- monoclinic Ag4SiGeTe6 (Cm, monoclinic): HSE06 hybrid DFT energy of mixing ΔE_mix (reference states: Ag2SiTe3 and Ag2GeTe3, both in space group Cmc21) -0.129 meV/atom